Calculated properties

Q: What does PET-OMat-S (machine-learned potential) give for cubic lanthanum aluminium oxide (Pm-3m)?
A: The lowest q = 0 optical phonon frequency ν_opt (minus sign if imaginary) is 134.1 cm^-1.

Q: What does vdW-DF2 give for GaAlB2P4 (Amm2) (-3% biaxial (001) strain at constant perpendicular cell length)?
A: The lowest q = 0 optical phonon frequency ν_opt (minus sign if imaginary) is 107.8 cm^-1.

Q: What does DFT (PBEsol) give for Y2Sc2Se3S (Pm) (biaxially strained by -2% in the (001) plane)?
A: The lowest q = 0 optical phonon frequency ν_opt (minus sign if imaginary) is 97.84 cm^-1.

Task: estimate the PET-OMat-S (machine-learned potential) result for Ir2RhCu (Pmm2).
Answer: lowest q = 0 optical phonon frequency ν_opt (minus sign if imaginary) 115.6 cm^-1